Simulation summary

When CuNb4Se8 (No. 12) is calculated with r²SCAN+rVV10, the lightness (L*) is 68, the a* is -2, the b* coordinate in CIELAB colour space is -3 and the CIELAB chroma C* is 3. We ran hybrid DFT (HSE06) on Rb2GeS3 (No. 12) and found that its computed minimum direct band gap is 3.51 eV, its mass density is 2.95 g/cm^3 and its energy relative to the most stable decomposition products is -31 meV per atom. We ran hybrid DFT (HSE06) on Be substituting for Al in MgAl2SiN4 (No. 121) and found that its (0/1−) thermodynamic transition level above the valence band edge is 0.90 eV and its (0/1−) thermodynamic transition level below the conduction band edge is 3.59 eV. We ran DFT (r2SCAN) on Ti3VZn2 (No. 123) and found that its Zn quadrupolar coupling magnitude is 2.24 MHz and its highest Zn NQR frequency is 0.606 MHz.